TaIrZn in P-62m, #189 was studied in DFT-r2SCAN, where its reflectance (450 nm) equals 57 %, its reflectance (550 nm) equals 51 %, its reflectance (633 nm) equals 53 % and its reflectance (650 nm) equals 53 %.

Within DFT-r2SCAN, ScPtB4 in Pbam is found to have a reflectance (450 nm) of 41 %, a reflectance (550 nm) of 39 %, a reflectance (633 nm) of 39 % and a reflectance (650 nm) of 40 %.